Simulation summary

ScZrAu2Zn2 in P-3m1, no. 164; r²SCAN; energy above hull: 38 meV/atom; cohesive energy: 3.84 eV/atom; states at Fermi level: 0.54 per eV per atom; unenhanced Sommerfeld coefficient: 7.62 mJ/(mol K²); density: 10.32 g/cm³; formation energy with spin-orbit coupling: -0.616 eV/atom
V15WFe4 in P4/mmm, no. 123; r²SCAN; energy above hull: 25 meV/atom; cohesive energy: 4.89 eV/atom; states at Fermi level: 0.91 per eV per atom; unenhanced Sommerfeld coefficient: 43.0 mJ/(mol K²); density: 7.52 g/cm³; formation energy with spin-orbit coupling: -0.052 eV/atom